Within r2SCAN, ordered Rb0.5K0.5C [No. 59] is found to have an average volume per atom of 26.1 A^3/atom.
The Ba_i defect in BaAgP3O9 [No. 19] was studied in r2SCAN with HSE06 band edges (remark: further charges may be stable), where its trap level Et − Ev (+2/+1) equals 3.20 eV, its trap depth Ec − Et (+2/+1) equals 1.93 eV, its trap level Et − Ev (+1/0) equals 3.53 eV and its donor ionization energy (+1/0) equals 1.60 eV.
Free holes in MgTe [No. 216] was studied in r2SCAN + SOC, where its maximum power factor per unit relaxation time (PF/τ) at 300 K equals 8.5 ×10¹⁰ W/(m K² s), its maximum power factor per unit relaxation time (PF/τ) at 600 K equals 26 ×10¹⁰ W/(m K² s) and its maximum power factor per unit relaxation time (PF/τ) at 900 K equals 50 ×10¹⁰ W/(m K² s).
Within r2SCAN, ScCu2In [No. 194] is found to have a λ at the reflectance dip of 720 nm and a minimum reflectance of the dip of 38 %.
the ScIr/O-terminated diamond(001) interface was studied in r2SCAN, where its energy per unit interface area equals -5.49 J m⁻².
Ba2AlNbO6 [No. 225] (+1.2% [111] uniaxial strain) was studied in r2SCAN, where its theoretical Eg^dir equals 3.431 eV.
Ti3SiO [No. 63] was studied in r2SCAN, where its unit-cell edge length a equals 3.137 Å, its b-axis length equals 10.38 Å and its lattice constant c equals 7.960 Å.
CaTi5O11 [No. 62] was studied in r2SCAN, where its C11 equals 283 GPa, its C12 equals 120 GPa, its C13 equals 139 GPa, its C22 equals 275 GPa, its C23 equals 111 GPa and its C33 equals 302 GPa.
Within r2SCAN, RhAl8 [No. 139] is found to have a spectral width of the hyperbolic regime of 0.00 eV and an absorptive part ε2 of the interband dielectric function averaged from 800 to 2500 nm of 69.
CaZn17Al [R3m] was studied in r2SCAN, where its plasma energy equals 4.94 eV, its root-mean-square Fermi velocity equals 7.09 ×10⁵ m/s, its ρλ equals 15.6 ×10⁻¹⁶ Ω m², its ħω_p,min equals 4.92 eV, its maximum plasma frequency equals 4.95 eV and its ρ × λ (best axis) equals 15.5 ×10⁻¹⁶ Ω m².
Within r2SCAN, Ba2PdIn3 [No. 8] is found to have a CIE L* of 76, an a* of 3, a b* of 1 and a CIELAB chroma of 3.
Cs4GeTe6 [No. 14] was studied in r2SCAN+rVV10, where its minimum Ge–Te interatomic distance equals 2.56 Å, its closest Te–Te contact distance equals 2.76 Å and its minimum Cs–Te interatomic distance equals 3.78 Å.